First-principles data

compound	symmetry	method	remark	undoped Seebeck coefficient (300 K) [μV/K]	undoped Seebeck coefficient (600 K) [μV/K]	undoped Seebeck coefficient (900 K) [μV/K]
CuSbAs2	I-42d	r²SCAN with spin–orbit coupling	The undoped crystal's own electrons and holes change the coefficient by 10 μV/K or more up to 10²⁰ per cm³ at 300 K, up to 10²⁰ at 600 K and up to 10²¹ at 900 K, and the second set's often at heavier doping and lower temperature too. Those values hang on the overlap, and on giving electrons and holes the same relaxation time. r2SCAN can close a real gap. HSE06 gives these bands no gap	2	0	0